Calculated properties

| Formula | Space group | System | Functional | Remark | Result |
|---|---|---|---|---|---|
| monoclinic zirconia | P21/c | Sr_Zr–V_O | HSE06 | the host may rearrange around Sr_Zr–v_O(+2) | metastable ε(2+/+) − E_v 1.24 eV; metastable E_c − ε(2+/+) 3.97 eV |
| cubic boron nitride | - | Be_B–C_B | r2SCAN | - | metastable ε(−/2−) − E_v 4.95 eV |